DFT results

Within DFT (r2SCAN), Pd4Pt4Sn in I4/mmm is found to have a unscreened plasma energy of free electrons of 5.54 eV, a least unscreened plasma energy over polarisations of 5.28 eV, a plasmonic quality −ε1/ε2 at 633 nm of 0.66, a sunlight absorbed by an opaque piece of 28 %, a daylight through a 10 nm film of 22 % and a width of hyperbolic range of 0.00 eV.
SrFeGa3 in Pm-3m was studied in DFT (r2SCAN), where its unscreened plasma energy of free electrons equals 2.27 eV, its lowest plasmon equals 13.07 eV, its sunlight absorbed by an opaque piece equals 48 %, its daylight through a 10 nm film equals 19 % and its mean interband ε2 from 800 to 2500 nm equals 19.
ZrFeBC in P4/nmm was studied in DFT (r2SCAN), where its unscreened plasma energy of free electrons equals 2.72 eV, its least unscreened plasma energy over polarisations equals 2.09 eV, its lowest plasmon equals 20.12 eV, its sunlight absorbed by an opaque piece equals 43 %, its daylight through a 10 nm film equals 22 % and its width of hyperbolic range equals 0.00 eV.
Within DFT (r2SCAN), MnZr₈ in I4/mmm is found to have a unscreened plasma energy of free electrons of 3.48 eV, a least unscreened plasma energy over polarisations of 3.39 eV, a lowest plasmon of 16.17 eV, a plasmonic quality −ε1/ε2 at 633 nm of 0.27, a sunlight absorbed by an opaque piece of 36 % and a daylight through a 10 nm film of 24 %.
Sc₆GeTe₂Se₃ in C2/m was studied in DFT (r2SCAN), where its unscreened plasma energy of free electrons equals 3.10 eV, its least unscreened plasma energy over polarisations equals 2.91 eV, its lowest plasmon equals 17.50 eV, its sunlight absorbed by an opaque piece equals 58 %, its daylight through a 10 nm film equals 49 % and its width of hyperbolic range equals 0.00 eV.
Within r2SCAN+rVV10, PdLa₂Te in Cmcm is found to have a unscreened plasma energy of free electrons of 2.39 eV, a least unscreened plasma energy over polarisations of 1.55 eV, a lowest plasmon of 11.72 eV, a sunlight absorbed by an opaque piece of 54 %, a daylight through a 10 nm film of 45 % and a width of hyperbolic range of 0.00 eV.
Within DFT (r2SCAN), AuCuLa₂ in Pmn2₁ is found to have a unscreened plasma energy of free electrons of 2.50 eV, a least unscreened plasma energy over polarisations of 2.21 eV, a lowest plasmon of 4.49 eV, a width of clear window above plasmon of 0.00 eV, a plasmonic quality −ε1/ε2 at 633 nm of 0.64 and a sunlight absorbed by an opaque piece of 38 %.
Within DFT (r2SCAN), SnZnSm in P6₃/mmc is found to have a unscreened plasma energy of free electrons of 2.22 eV, a least unscreened plasma energy over polarisations of 1.52 eV, a lowest plasmon of 13.49 eV, a sunlight absorbed by an opaque piece of 48 %, a daylight through a 10 nm film of 24 % and a width of hyperbolic range of 0.04 eV.
Ca3Zn4In2 in C2/m was studied in DFT (r2SCAN), where its unscreened plasma energy of free electrons equals 4.49 eV, its least unscreened plasma energy over polarisations equals 3.70 eV, its lowest plasmon equals 11.82 eV, its plasmonic quality −ε1/ε2 at 633 nm equals 0.85, its sunlight absorbed by an opaque piece equals 34 % and its daylight through a 10 nm film equals 35 %.
Within DFT (r2SCAN), ordered MgGa₂.₅Al₀.₅ in Pbam is found to have a unscreened plasma energy of free electrons of 8.41 eV, a least unscreened plasma energy over polarisations of 8.04 eV, a lowest plasmon of 13.84 eV, a plasmonic quality −ε1/ε2 at 633 nm of 2.2, a sunlight absorbed by an opaque piece of 12 % and a daylight through a 10 nm film of 11 %.
Within DFT (r2SCAN), Zn₃Fe₅ in Cmmm is found to have a unscreened plasma energy of free electrons of 5.27 eV, a least unscreened plasma energy over polarisations of 4.78 eV, a lowest plasmon of 15.04 eV, a plasmonic quality −ε1/ε2 at 633 nm of 0.42, a sunlight absorbed by an opaque piece of 35 % and a daylight through a 10 nm film of 25 %.
Zn₁₇ZrY in R3m was studied in DFT (r2SCAN), where its unscreened plasma energy of free electrons equals 3.99 eV, its least unscreened plasma energy over polarisations equals 3.91 eV, its lowest plasmon equals 13.00 eV, its sunlight absorbed by an opaque piece equals 39 %, its daylight through a 10 nm film equals 15 % and its width of hyperbolic range equals 0.00 eV.
BiPtMg₃ in P2₁/m was studied in DFT (r2SCAN), where its unscreened plasma energy of free electrons equals 3.68 eV, its least unscreened plasma energy over polarisations equals 2.13 eV, its lowest plasmon equals 12.16 eV, its sunlight absorbed by an opaque piece equals 46 %, its daylight through a 10 nm film equals 18 % and its width of hyperbolic range equals 0.19 eV.
Cu₉Ni₂La in I4₁/amd was studied in DFT (r2SCAN), where its unscreened plasma energy of free electrons equals 3.42 eV, its least unscreened plasma energy over polarisations equals 3.29 eV, its lowest plasmon equals 10.27 eV, its plasmonic quality −ε1/ε2 at 633 nm equals 0.43, its sunlight absorbed by an opaque piece equals 34 % and its daylight through a 10 nm film equals 24 %.
BiGa₃Pt₄La₂ in P4̄m2 was studied in DFT (r2SCAN), where its unscreened plasma energy of free electrons equals 4.34 eV, its least unscreened plasma energy over polarisations equals 2.19 eV, its lowest plasmon equals 12.75 eV, its plasmonic quality −ε1/ε2 at 633 nm equals 0.58, its sunlight absorbed by an opaque piece equals 39 % and its daylight through a 10 nm film equals 35 %.
Within DFT (r2SCAN), Pd8Au2Te in C2/m is found to have a unscreened plasma energy of free electrons of 4.03 eV, a least unscreened plasma energy over polarisations of 3.70 eV, a plasmonic quality −ε1/ε2 at 633 nm of 0.45, a sunlight absorbed by an opaque piece of 34 %, a daylight through a 10 nm film of 24 % and a width of hyperbolic range of 0.00 eV.
Within DFT (r2SCAN), MgRh2Ir in Imm2 is found to have a unscreened plasma energy of free electrons of 5.68 eV, a least unscreened plasma energy over polarisations of 3.79 eV, a plasmonic quality −ε1/ε2 at 633 nm of 0.29, a sunlight absorbed by an opaque piece of 29 %, a daylight through a 10 nm film of 13 % and a width of hyperbolic range of 0.00 eV.
Within DFT (r2SCAN), Yb2Pd2In in P4/mbm is found to have a unscreened plasma energy of free electrons of 3.10 eV, a lowest plasmon of 11.84 eV, a plasmonic quality −ε1/ε2 at 633 nm of 0.61, a sunlight absorbed by an opaque piece of 33 %, a daylight through a 10 nm film of 33 % and a width of hyperbolic range of 0.00 eV.
Ni₉CrTi₂ in P4/mmm was studied in DFT (r2SCAN), where its unscreened plasma energy of free electrons equals 2.65 eV, its least unscreened plasma energy over polarisations equals 2.08 eV, its lowest plasmon equals 10.96 eV, its sunlight absorbed by an opaque piece equals 36 %, its daylight through a 10 nm film equals 10 % and its width of hyperbolic range equals 0.00 eV.
Be₂PtZr₂ in P4/mbm was studied in DFT (r2SCAN), where its unscreened plasma energy of free electrons equals 3.50 eV, its least unscreened plasma energy over polarisations equals 2.08 eV, its lowest plasmon equals 15.64 eV, its sunlight absorbed by an opaque piece equals 44 %, its daylight through a 10 nm film equals 22 % and its width of hyperbolic range equals 0.00 eV.
BiIn in Immm was studied in r2SCAN+rVV10, where its unscreened plasma energy of free electrons equals 7.93 eV, its least unscreened plasma energy over polarisations equals 7.68 eV, its lowest plasmon equals 12.38 eV, its plasmonic quality −ε1/ε2 at 633 nm equals 0.75, its sunlight absorbed by an opaque piece equals 22 % and its daylight through a 10 nm film equals 11 %.
Within r2SCAN+rVV10, Sr2PdAs3 in Fmmm is found to have a unscreened plasma energy of free electrons of 3.05 eV, a least unscreened plasma energy over polarisations of 1.49 eV, a lowest plasmon of 13.18 eV, a sunlight absorbed by an opaque piece of 59 %, a daylight through a 10 nm film of 30 % and a width of hyperbolic range of 0.07 eV.
Ga₂Au₂ScSr in P3̄m1 was studied in DFT (r2SCAN), where its unscreened plasma energy of free electrons equals 4.15 eV, its least unscreened plasma energy over polarisations equals 2.80 eV, its lowest plasmon equals 12.37 eV, its sunlight absorbed by an opaque piece equals 49 %, its daylight through a 10 nm film equals 26 % and its width of hyperbolic range equals 0.00 eV.
Within DFT (r2SCAN), ordered Fe₃Ge₀.₅Si₀.₅ in P4/mmm is found to have a unscreened plasma energy of free electrons of 6.13 eV, a sunlight absorbed by an opaque piece of 40 %, a daylight through a 10 nm film of 24 % and a mean interband ε2 from 800 to 2500 nm of 15.
Within DFT (r2SCAN), Sn₆Ir₄Y in I4̄2m is found to have a unscreened plasma energy of free electrons of 2.83 eV, a least unscreened plasma energy over polarisations of 1.96 eV, a lowest plasmon of 16.90 eV, a sunlight absorbed by an opaque piece of 56 %, a daylight through a 10 nm film of 28 % and a width of hyperbolic range of 0.05 eV.
Pt₂AgSe₄ in Fd3̄m was studied in DFT (r2SCAN), where its unscreened plasma energy of free electrons equals 2.86 eV, its lowest plasmon equals 18.90 eV, its sunlight absorbed by an opaque piece equals 58 %, its daylight through a 10 nm film equals 34 % and its mean interband ε2 from 800 to 2500 nm equals 8.5.
SiBiP in P3m1 was studied in r2SCAN+rVV10, where its unscreened plasma energy of free electrons equals 5.52 eV, its least unscreened plasma energy over polarisations equals 0.38 eV, its lowest plasmon equals 16.53 eV, its interband onset equals 1.28 eV, its sunlight absorbed by an opaque piece equals 49 % and its daylight through a 10 nm film equals 51 %.
Ir₂NbMg in I4/mmm was studied in DFT (r2SCAN), where its unscreened plasma energy of free electrons equals 4.82 eV, its least unscreened plasma energy over polarisations equals 1.84 eV, its lowest plasmon equals 13.88 eV, its sunlight absorbed by an opaque piece equals 42 %, its daylight through a 10 nm film equals 14 % and its width of hyperbolic range equals 0.85 eV.
Within DFT (r2SCAN), Ga₃CoY in Pm3̄m is found to have a unscreened plasma energy of free electrons of 2.67 eV, a lowest plasmon of 14.96 eV, a sunlight absorbed by an opaque piece of 43 %, a daylight through a 10 nm film of 16 % and a mean interband ε2 from 800 to 2500 nm of 38.
Within DFT (r2SCAN), ZnAg in Cmcm is found to have a unscreened plasma energy of free electrons of 8.72 eV, a least unscreened plasma energy over polarisations of 7.84 eV, a lowest plasmon of 9.41 eV, a plasmonic quality −ε1/ε2 at 633 nm of 1.2, a sunlight absorbed by an opaque piece of 22 % and a daylight through a 10 nm film of 32 %.
Within DFT (r2SCAN), Tl₅Mg₄Rb in P4/mmm is found to have a unscreened plasma energy of free electrons of 6.12 eV, a least unscreened plasma energy over polarisations of 2.33 eV, a lowest plasmon of 9.69 eV, a plasmonic quality −ε1/ε2 at 633 nm of 2.3, a sunlight absorbed by an opaque piece of 19 % and a daylight through a 10 nm film of 35 %.
Within r2SCAN+rVV10, GaMgTe₃ in P2₁/m is found to have a unscreened plasma energy of free electrons of 3.93 eV, a least unscreened plasma energy over polarisations of 0.37 eV, a lowest plasmon of 15.26 eV, a sunlight absorbed by an opaque piece of 60 % and a width of hyperbolic range of 1.85 eV.